- hexagonal Mg3RhCu2In3 (space group #189): r²SCAN N_4d(E_F) of Rh in states/(eV·Rh atom) 0.45, N_3d(E_F) of Cu in states/(eV·Cu atom) 0.082, N_5s(E_F) of In in states/(eV·In atom) 0.11, N_5p(E_F) of In in states/(eV·In atom) 0.42
- orthorhombic Pt5Cu2Sn (space group #55): r²SCAN N_5d(E_F) of Pt in states/(eV·Pt atom) 0.61, N_3d(E_F) of Cu in states/(eV·Cu atom) 0.33, N_5s(E_F) of Sn in states/(eV·Sn atom) 0.094, N_5p(E_F) of Sn in states/(eV·Sn atom) 0.41